compound  symmetry  system  functional  result
monoclinic ZnBe2Te3 (33-1) surface  Cc  outermost layer ZnBe2Te3, subsurface ZnBe2Te3  r2SCAN meta-GGA  mean surface excess energy per unit area 0.39 J/m²; unoccupied surface-state depth (Ec − Ess) 0.28 eV; tensile surface stress averaged over both faces and all in-plane directions 0.3 N/m
monoclinic ordered Cs0.25K0.75I  P2/c  -  r2SCAN+rVV10  average QTAIM atomic volume of Cs 40.5 Å^3; average QTAIM atomic volume of K 23.6 Å^3; average QTAIM atomic volume of I 63.9 Å^3